PET-OMAD-S (machine-learned potential) run on monoclinic Si₂SO₃ in C2 finished: energy of mixing from SiS2 and SiO2 in the I-42d structure = 56.38 meV/atom